Mg3InSn in P21/m | r2SCAN | plasma energy ħω_p: 5.86 eV | Fermi velocity v_F (rms): 9.17 ×10⁵ m/s | resistivity–mean free path product (ρλ): 14.2 ×10⁻¹⁶ Ω m² | ω_p,min: 4.52 eV | ω_p,max: 6.50 eV | figure of merit ρλ along the optimal transport axis: 11.7 ×10⁻¹⁶ Ω m²
BiGaTi2S6 in P21/m | r2SCAN | plasma energy ħω_p: 0.59 eV | Fermi velocity v_F (rms): 1.43 ×10⁵ m/s | resistivity–mean free path product (ρλ): 220 ×10⁻¹⁶ Ω m² | ω_p,min: 0.31 eV | ω_p,max: 0.83 eV | figure of merit ρλ along the optimal transport axis: 132 ×10⁻¹⁶ Ω m²
Pd2Ag2Al in I4/mmm | r2SCAN | plasma energy ħω_p: 6.70 eV | Fermi velocity v_F (rms): 10.9 ×10⁵ m/s | resistivity–mean free path product (ρλ): 12.8 ×10⁻¹⁶ Ω m² | ω_p,min: 6.22 eV | ω_p,max: 7.58 eV | figure of merit ρλ along the optimal transport axis: 11.0 ×10⁻¹⁶ Ω m²
beta-tin in I41/amd | r2SCAN | plasma energy ħω_p: 9.14 eV | Fermi velocity v_F (rms): 14.3 ×10⁵ m/s | resistivity–mean free path product (ρλ): 8.71 ×10⁻¹⁶ Ω m² | ω_p,min: 8.46 eV | ω_p,max: 9.47 eV | figure of merit ρλ along the optimal transport axis: 8.32 ×10⁻¹⁶ Ω m²